First-principles data

[GGA-PBEsol] KHI2 in R-3m: cell volume V (hexagonal axes, Z = 3) = 540.4 Å³
[r²SCAN] Ni2PtCu2Al5 in R-3m: cell volume V (hexagonal axes, Z = 3) = 382.2 Å³
[r²SCAN] RbXeF5 in Imm2: cell volume V = 300.7 Å³, number of atoms in the cell = 14
[r²SCAN] La18Ir3Co2Ni in P-1: cell volume V (24 atoms) = 826.0 Å³
[HSEsol] CoAg5 in Cmmm (remark: not the ground state): cell volume V = 194.6 Å³, number of formula units Z = 2, volume per atom = 16.21 Å³
[rVV10] Zr3S2Se4 in P-3m1: cell volume V (Z = 1) = 225.3 Å³
[r²SCAN] NiTe2 in Pa-3: cell volume V (12 atoms) = 260.9 Å³
[GGA-PBEsol] MgLa2SiO6 in C2/m: cell volume V = 218.8 Å³, number of formula units Z = 2
[r²SCAN] Sc2Y2GaSb5 in R-3m: cell volume V (hexagonal axes) = 813.6 Å³, number of atoms in the cell = 30, volume per atom = 27.12 Å³
[MACE-MPA-0 (machine-learned potential)] RbCd4As3 in P4/mmm: cell volume V = 224.6 Å³, number of atoms in the cell = 8
[r²SCAN] MnNiSi2 in P2_1/m: cell volume V (8 atoms) = 99.68 Å³
[GGA-PBEsol] Li2La2Ti3O10 in I4/mmm: cell volume V (34 atoms) = 386.3 Å³
[r²SCAN] Am5Ru2O12 in C2/m: cell volume V (Z = 2) = 525.5 Å³, volume per atom = 13.83 Å³
[GGA-PBEsol] Li2MgSiO4 in I-4: cell volume V = 165.0 Å³, number of formula units Z = 2
[r²SCAN] Zr6RuSi2 in P-62m: cell volume V = 177.4 Å³, number of atoms in the cell = 9
[optB86b-vdW] CaIrRuGe2 in I-4m2: cell volume V (10 atoms) = 181.8 Å³
[GGA-PBEsol] ZrO2 in Pbcn: cell volume V = 146.9 Å³, number of atoms in the cell = 12
[HSEsol] Cu2SiTe3 in Cc: cell volume V = 608.9 Å³, number of formula units Z = 4
[r²SCAN] Ti4Pt3NiGe4 in R3m: cell volume V (hexagonal axes) = 607.9 Å³, number of formula units Z = 3, volume per atom = 16.88 Å³
[GFN1-xTB (tight binding)] SnSi3CGe3 in Pm: cell volume V = 161.7 Å³, number of atoms in the cell = 8, volume per atom = 20.21 Å³
[r²SCAN] HfTaN2 in P-3m1: cell volume V = 45.33 Å³, number of formula units Z = 1, volume per atom = 11.33 Å³
[r²SCAN] BaS2 in C2/c: cell volume V (Z = 4) = 357.7 Å³
[HSE] Na2LiRhH6 in P-3m1: cell volume V (10 atoms) = 116.4 Å³, volume per atom = 11.64 Å³
[GGA-PBEsol] BaSrAl2 in Cmcm: cell volume V = 611.5 Å³, number of formula units Z = 4
[GGA-PBEsol] Cu2ScAlO4 in P-6m2: cell volume V = 180.4 Å³, number of formula units Z = 2
[r2SCAN+rVV10] Mg4Sc5In3S16 in P1: cell volume V = 604.2 Å³, number of atoms in the cell = 28, volume per atom = 21.58 Å³
[GGA-PBEsol] Li2AgBiBr6 in R3: cell volume V (hexagonal axes, Z = 3) = 793.6 Å³, volume per atom = 26.45 Å³
[GGA-PBE] YOI in P4/nmm: cell volume V = 161.4 Å³, number of atoms in the cell = 6
[GGA-PBEsol] IrNi5 in C2/m: cell volume V = 133.1 Å³, number of atoms in the cell = 12
[MACE-MPA-0 (machine-learned potential)] ordered Zr0.25Ti0.75Se2 in P-4m2: cell volume V = 296.4 Å³, number of atoms in the cell = 12, volume per atom = 24.70 Å³
[r²SCAN] LaCoAgSi2 in F222: cell volume V = 363.7 Å³, number of formula units Z = 4
[r²SCAN] NaSrCoH6 in F-43m: cell volume V (Z = 4) = 378.0 Å³